Task: estimate the r2SCAN+rVV10 result for C$_{16}$H$_{17}$NSi (space group P2$_{1}$/m).
Answer: electron effective mass m$_{n}$* (density of states) 1.7 mₑ, electron effective density of states (Nc) at 300 K 5.5e+19 cm⁻³, CB1–CB2 separation 0.15 eV, m$_{h}$* 7.4 mₑ, m*$_{DOS}$,h 6.0 mₑ and 300 K effective density of valence-band states N$_{V}$ 3.7e+20 cm⁻³

Q: What does r2SCAN meta-GGA give for Co4PtGa5 (space group P4/mmm)?
A: The DOS at E$_{F}$ with SOC is 0.33 per eV per atom.

Task: estimate the r2SCAN meta-GGA result for CuV3(PO4)6 (space group R3).
Answer: C$_{11}$ 139 GPa, C$_{12}$ 14.6 GPa, C$_{13}$ 45.7 GPa, C$_{33}$ 95.9 GPa, C$_{44}$ 46.3 GPa and C$_{14}$ -5.5 GPa

Q: What does DFT-LDA give for CdBiAsO5 (space group P-1)?
A: The calculated direct band gap is 3.211 eV.

Task: estimate the r2SCAN+rVV10 result for the La$_{3}$CBi (101) surface (space group Pnma) (La termination above Bi).
Answer: surface energy σ 0.93 J/m2

Q: What does r2SCAN meta-GGA give for Ca$_{2}$La$_{2}$Rh (space group P4/mmm)?
A: The E$_{form}$ is -0.33 eV/atom.

Task: estimate the r2SCAN+D3(BJ) result for a sheet of Mo2SSe2Te (space group C2/m) (2 layers).
Answer: cleavage energy E$_{cl}$ 0.46 J/m2

Task: estimate the r2SCAN meta-GGA result for CrSbS (space group P2$_{1}$3).
Answer: magnetic moment per atom 1.00 μ_B/atom

Task: estimate the r2SCAN meta-GGA result for HfZrSi2O8 (space group I-4m2).
Answer: total (electronic + ionic) dielectric constant 12.0

Q: What does r2SCAN meta-GGA give for Tb$_{2}$Cu(SO$_{4}$)$_{2}$(TeO$_{3}$)$_{2}$ (space group P-1) (absolute temperature 300 K)?
A: The a-axis κ$_{ph}$ within one 100 nm crystallite is 2.2 W/m·K, the lattice thermal conductivity along the b axis within a single 100 nm grain is 1.4 W/m·K and the intragrain lattice thermal conductivity along c for a grain size of 100 nm is 1.6 W/m·K.

Task: estimate the r2SCAN meta-GGA result for BaPt2Cu (space group R-3m).
Answer: electronic DOS at the Fermi energy 0.53 per eV per atom

Q: What does r2SCAN with HSE06 band edges give for Zn vacancy in α-Zn2V2O7 (space group C2/c)?
A: The (3+/2+) level relative to the valence band maximum is 0.21 eV, the (3+/2+) level's depth below the conduction band minimum is 3.83 eV, the (2+/+) level relative to the valence band maximum is 0.36 eV and the (2+/+) level's depth below the conduction band minimum is 3.67 eV.

Task: estimate the r2SCAN+rVV10 with HSE06 band edges result for the orthorhombic ScGe$_{2}$ (010)/SiC (100) (F-43m) interface (remark: this method failed a lab check: a barrier's change between two metals on one substrate).
Answer: Φ$_{Bn}$ 0.49 eV and Φ$_{Bp}$ 1.74 eV

Task: estimate the r2SCAN meta-GGA result for LiPt$_{2}$Al (space group P4/mmm).
Answer: volumetric mass density 13.12 g/cm³, signed distance to the hull of all other phases (positive above) 48 meV/atom, cohesive energy of the solid 5.10 eV/atom and density of states at the Fermi energy 0.19 per eV per atom

Task: estimate the rMS-RPBEl result for HfFeAl5 (space group P4/mmm).
Answer: E$_{form}$ -0.33 eV/atom

Q: What does r2SCAN+rVV10 give for the 119Sn Mössbauer spectrum of LiSn3Cl7 (space group C2221)?
A: The mean IS (vs. CaSnO$_{3}$ or SnO$_{2}$) is 4.09 mm/s.

Q: What does r2SCAN meta-GGA give for Ni5Zn2Si (space group I4/mmm)?
A: The shear modulus G is 75 GPa and the modulus of elasticity in tension is 199 GPa.

Q: What does r2SCAN+rVV10 give for PbCl2-type BaI$_{2}$?
A: The mean Bader charge on barium atoms is 1.52 e and the mean Bader charge on iodine atoms is -0.76 e.

Task: estimate the r2SCAN with hybrid band edges result for amorphous Nb0.9B0.1O1.75N0.44 on GaN (remark: a learned potential made the glass; this method failed a lab check: barrier for electrons).
Answer: conduction-edge offset (barrier for electrons) 0.634 eV

Q: What does HSE06 hybrid DFT give for Sr$_{4}$ZnFe$_{3}$O$_{12}$ (space group Im-3m)?
A: The calculated VBM–CBM gap is 0.00 eV.

Q: What does r2SCAN meta-GGA give for Sr$_{7}$Ge$_{3}$N$_{2}$ (space group Cmmm)?
A: The interband ε$_{2}$ averaged over 800–2500 nm is 6.0.

Q: What does r2SCAN meta-GGA give for CsCdGaP₂ (space group C2/m, no. 12)?
A: The calculated VBM–CBM gap is 0.73 eV.

Task: estimate the PET-OMat-S (machine-learned potential) result for Co4Al3Ge (space group Pmmm) (-3% uniaxial strain along [001]).
Answer: mean atomic volume 11.7 Å³ per atom

Q: What does r2SCAN meta-GGA give for TlAlS2 (space group I-4m2)?
A: The calculated direct band gap is 2.501 eV.

Task: estimate the PET-OMAD-S (machine-learned potential) result for SnHg$_{4}$S$_{2}$Te$_{3}$ (space group I4mm) (remark: without LO-TO splitting).
Answer: maximum zone-center phonon frequency (no LO-TO splitting) 278 cm⁻¹

Q: What does r2SCAN meta-GGA give for YbFe$_{4}$Al$_{8}$ (space group I4/mmm)?
A: The electron occupation of the 3p subshell per aluminum atom is 2.2 and the DOS-weighted average of E − E$_{F}$ over occupied Al 3p states is -3.79 eV.

Q: What does r2SCAN+rVV10 give for amorphous Te$_{0.75}$In$_{0.14}$Ge$_{0.11}$ (remark: a learned potential made the glass)?
A: The gravimetric density is 5.640 g/cm³, the modulus of elasticity in tension is 22.223 GPa, the average coordination number is 2.850, the average bond length is 2.802 Å and the per-atom formation energy is -0.058 eV/atom.

Task: estimate the r2SCAN meta-GGA result for Sc5GaS4 (space group I4/m).
Answer: volumetric mass density 3.82 g/cm³, signed distance to the hull of all other phases (positive above) 17 meV/atom and cohesive energy of the solid 5.31 eV/atom

Q: What does r2SCAN+DMFT at 600 K with no U on the anions, paramagnetic, from the conductivity under 0.5 eV give for Ti4TaN4 (space group I4/m)?
A: The ħω_p (DMFT, σ(ω) integrated from 0 to 0.5 eV) is 4.26 eV.

Task: estimate the r2SCAN meta-GGA result for TiMnFe2Ir2Al2 (space group Fmm2) (remark: doubtful: the cells may be in different spin or electronic states, so their differences needn't come from the stated change).
Answer: magnetic moment per atom 0.65 μ_B/atom

Task: estimate the PBEsol, with the gap widened to HSE06's result for ordered CuGa$_{0.5}$Al$_{0.5}$Te$_{2}$ (space group I-4).
Answer: electronic part of the relative permittivity after widening the bandgap to that of HSE06 9.5 and static dielectric constant ε$_{0}$ with a scissor correction to the HSE06 gap 11.2

Q: What does r2SCAN meta-GGA give for NiAl (space group C2/m)?
A: The E$_{form}$ is -0.59 eV/atom.
Measurements on NiAl (Pm-3m) find a formation enthalpy of -117.6 kJ/mol (298 K, solid alloy from solid Ni and Al).